Computed values

At the r2SCAN level, Cu₂La₃O₈Y [P4mm, tetragonal] shows a Cu–O nearest-neighbor distance of 1.98 Å, an Y–O nearest-neighbor distance of 2.27 Å and a La–O nearest-neighbor distance of 2.36 Å.